With r2SCAN, we obtain for orthorhombic Mg2GeSiN4 (Pmn21, no. 31) a total magnetic moment of 0.00 μB per formula unit.

With PBE, we obtain for AlV3O6 (Pm) (remark: another spin order may be lower) a total magnetic moment of 4.79 μB per formula unit.

Calculations on cubic Mn4CoHgO8 (F-43m, no. 216) with r2SCAN (remark: another spin order may be lower) yield a total magnetic moment of 13.01 μB per formula unit.

Calculations on tetragonal magnesium germanium diphosphide (I-42d, no. 122) with HSE06+D3 yield a total magnetic moment of 0.00 μB per formula unit.

With r2SCAN, we obtain for orthorhombic Zr5Hf5Sb6 (Amm2, no. 38) a total magnetic moment of 2.46 μB per formula unit.

With r2SCAN, we obtain for tetragonal GeSiS4 (I-4, no. 82) a total magnetic moment of 0.00 μB per formula unit.

With r2SCAN, we obtain for monoclinic ScCuF5 (C2/c, no. 15) a total magnetic moment of 0.00 μB per formula unit.

With PBEsol, we obtain for tetragonal In26Zr (I4/mmm, no. 139) a total magnetic moment of 0.00 μB per formula unit.